formula; space group; system; theory; result
ThCr2Si2-type As2Ni2Pr; -; (103) surface plane; RPBE; "adsorption energy of C by RPBE 3.13 eV; adsorption energy of CH3 by RPBE 1.11 eV; adsorption energy of C less that of CH3 by RPBE 2.01 eV"
Ni2Sb2TbZr; P-4m2, tetragonal; (001) surface plane; RPBE; adsorption energy of C by RPBE 2.80 eV
Re10Ga11Si9; P1; (001) surface; RPBE; "adsorption energy of C by RPBE 2.22 eV; adsorption energy of O by RPBE -0.21 eV; adsorption energy of C less that of O by RPBE 2.42 eV"
Er2NiSb2; P-4m2, tetragonal; (001) surface plane; RPBE; "adsorption energy of C by RPBE 3.71 eV; adsorption energy of CH3 by RPBE 1.19 eV; adsorption energy of C less that of CH3 by RPBE 2.52 eV"
PPd6Si2; P-6, hexagonal; (11-21) surface plane; RPBE; "adsorption energy of C by RPBE 3.13 eV; adsorption energy of CH3 by RPBE 0.61 eV; adsorption energy of C less that of CH3 by RPBE 2.53 eV"